Q: What does HSE06 give for orthorhombic U₂Ta₆O₁₉ (Cmcm, orthorhombic)?
A: The calculated direct gap Eg^dir is 2.43 eV.

Task: estimate the r2SCAN+rVV10 result for BeB2H6 (Ibam).
Answer: calculated direct gap Eg^dir 5.72 eV

Q: What does HSE06 give for monoclinic Ga₇RhO₁₁F₂ (C2/m, monoclinic)?
A: The calculated direct gap Eg^dir is 3.26 eV and the calculated electronic band gap Eg with SOC included is 3.16 eV.

Task: estimate the HSE06 result for monoclinic InNp₂F₈ (C2/m, monoclinic).
Answer: calculated direct gap Eg^dir 0.33 eV